First-principles data

Formula  Symmetry  System  Theory  Result
Ta4Co2C  Fd-3m  Co and Ta on each other's sites, charge: 0  DFT (r2SCAN)  total energy change on exchanging the positions of two nearby atoms 1.44 eV
Hf5Ni2Pt  #72  -  DFT (r2SCAN)  nickel electric field gradient (Vzz) 6.04 ×10²¹ V/m²; ηQ(Ni) 0.43; magnitude of CQ(Ni) 23.7 MHz; frequency of the uppermost Ni NQR line 12.2 MHz
Ca2PtAuN  P4/mmm  -  DFT (r2SCAN)  density of states N(E) averaged over approximately EF ± 0.4 eV 0.418 states/eV per atom
Li3CoH6  #12  -  DFT (r2SCAN)  shortest Co–H bond length 1.52 Å; shortest Li–H bond length 1.83 Å